First-principles data

## Sr$_6$Ni$_5$O$_{15}$ in R32, temperature: 300
r²SCAN+U results
four-phonon scattering fraction for heat-carrying modes at 300 K from the Boltzmann transport equation with r2SCAN+U: 9.9 %
Λ$_{50}$ (r2SCAN+U phonon BTE, 300 K): 23.6 nm

## CoMnCr$_4$O$_8$ in F$\bar{4}$3m, temperature: 300
r²SCAN+U results
four-phonon scattering fraction for heat-carrying modes at 300 K from the Boltzmann transport equation with r2SCAN+U: 3.0 %
Λ$_{50}$ (r2SCAN+U phonon BTE, 300 K): 178.3 nm

## SrCuPt2O6 in Cmmm, temperature: 300
r²SCAN+U results
four-phonon scattering fraction for heat-carrying modes at 300 K from the Boltzmann transport equation with r2SCAN+U: 6.7 %
Λ$_{50}$ (r2SCAN+U phonon BTE, 300 K): 132.3 nm